Task: estimate the PET-MAD-S 1.6 (machine-learned potential) result for InAlPAs in Pmm2.
Answer: cell volume (4 atoms) 96.87 Å³

Task: estimate the SCAN result for the yttrium germanide YGe2 in P6/mmm, No. 191.
Answer: unit-cell volume (3 atoms) 64.12 Å³

Task: estimate the SCAN+rVV10 result for Y4Se5S in P-1.
Answer: unit cell volume (10 atoms) 277.6 Å³

Task: estimate the r²SCAN result for the titanium molybdenum nitride Ti3MoN2 in C2, No. 5.
Answer: volume of the unit cell 149.7 Å³, number of formula units Z 2 and volume per atom 12.47 Å³

Q: What does optB86b-vdW give for Pd(IO3)2 in Pbca, No. 61?
A: The volume of the unit cell is 521.6 Å³ and the number of formula units Z is 4.

Task: estimate the HSE06 result for the gallium tantalum oxide GaTaO3 in Pm-3m, No. 221.
Answer: unit cell volume 63.30 Å³ and number of atoms in the cell 5

Task: estimate the MACE-MPA-0 (machine-learned potential) result for the sodium titanium oxide Na2TiO3 in Immm, No. 71.
Answer: conventional cell volume (12 atoms) 131.9 Å³ and volume per atom 10.99 Å³

Q: What does SevenNet-0 (machine-learned potential) give for the zinc arsenide ZnAs2 in I4122, No. 98?
A: The cell volume (Z = 4) is 266.3 Å³ and the volume per atom is 22.19 Å³.